{"compound": "(010) CrP₃O₉ surface", "space_group": "No. 14", "system": "terminated by O over PO, from the bulk band edges", "method": "r2SCAN+U", "surface ionization energy [eV]": 8.5}